Task: estimate the DFT-HSE06 result for FrKNaSb (P-3m1).
Answer: unit cell volume 354.4 Å³ and number of formula units Z 2

Q: What does PET-MAD-S 1.6 (machine-learned potential) give for LuSi (P2_1/m)?
A: The unit cell volume (Z = 2) is 78.77 Å³.

Q: What does DFT-r2SCAN give for Al4S2Se3 (C2/m)?
A: The unit cell volume (Z = 2) is 353.7 Å³ and the volume per atom is 19.65 Å³.

Task: estimate the DFT-r2SCAN result for Pb2HfTiO6 (Pmm2).
Answer: unit cell volume 136.0 Å³ and number of formula units Z 1

Task: estimate the DFT-HSE06 result for CrIr7 (Fm-3m).
Answer: unit cell volume (32 atoms) 445.1 Å³ and volume per atom 13.91 Å³

Task: estimate the vdW-DF3-opt2 result for O8P2Pb2Sn (C2/c).
Answer: unit cell volume 720.2 Å³ and number of atoms in the cell 52

Q: What does DFT-r2SCAN give for CaO6Sc2Zr (R3)?
A: The unit cell volume (hexagonal axes) is 375.3 Å³, the number of formula units Z is 3 and the volume per atom is 12.51 Å³.

Q: What does DFT-r2SCAN give for K2S6Tc3 (C2/c)?
A: The unit cell volume (88 atoms) is 1920 Å³ and the volume per atom is 21.82 Å³.